Calculated properties

formula & space group & theory & E$_{form}$ [eV/atom] \\
\hline
VRuRhZn & #216 & MACE-MPA-0 (machine-learned potential) & -0.3 \\